DFT results

* trigonal La3Li2I5 (space group P-3m1, No. 164): PBEsol, quasi-harmonic to first order, at constant pressure heat capacity at constant pressure at 300 K by PBEsol 255 J/(mol K)
* cubic ZnHg2Tm (space group Fm-3m, No. 225): PBEsol, quasi-harmonic to first order, at constant pressure, with the electrons' part, if any heat capacity at constant pressure at 300 K by PBEsol 103.6 J/(mol K)
* hexagonal Ga4MgLi (space group P-6m2, No. 187): PBEsol, quasi-harmonic to first order, at constant pressure heat capacity at constant pressure at 300 K by PBEsol 147.0 J/(mol K)
* monoclinic Cu2Si3P5 (space group C2, No. 5): PBEsol, quasi-harmonic to first order, at constant pressure, with the electrons' part, if any heat capacity at constant pressure at 300 K by PBEsol 212 J/(mol K)
* tetragonal AlYb2Ge2 (space group P4/mbm, No. 127): PBEsol, quasi-harmonic to first order, at constant pressure, with the electrons' part, if any heat capacity at constant pressure at 300 K by PBEsol 126.5 J/(mol K)
* monoclinic Au4PbBaS4 (space group C2, No. 5): PBEsol, quasi-harmonic to first order, at constant pressure heat capacity at constant pressure at 300 K by PBEsol 235 J/(mol K)
* hexagonal Hg2CuMg3Ba3 (space group P-62m, No. 189): PBEsol, quasi-harmonic to first order, at constant pressure, with the electrons' part, if any heat capacity at constant pressure at 300 K by PBEsol 232.2 J/(mol K)
* Zr5SiSb3 (space group P63/mcm): PBEsol, quasi-harmonic to first order, at constant pressure, with the electrons' part, if any heat capacity at constant pressure at 300 K by PBEsol 216.0 J/(mol K)
* orthorhombic ScB2C2 (space group Pmc2_1, No. 26): PBEsol, quasi-harmonic to first order, at constant pressure, with the electrons' part, if any heat capacity at constant pressure at 300 K by PBEsol 69.0 J/(mol K)
* orthorhombic SnTiS3 (space group Pnma, No. 62): PBEsol, quasi-harmonic to first order, at constant pressure, with the electrons' part, if any heat capacity at constant pressure at 300 K by PBEsol 116.5 J/(mol K)
* NpCoB4 (space group Pbam): PBEsol, quasi-harmonic to first order, at constant pressure, with the electrons' part, if any heat capacity at constant pressure at 300 K by PBEsol 105.0 J/(mol K)
* tetragonal Pd2NaSi2 (space group I4/mmm, No. 139): PBEsol, quasi-harmonic to first order, at constant pressure heat capacity at constant pressure at 300 K by PBEsol 118.5 J/(mol K)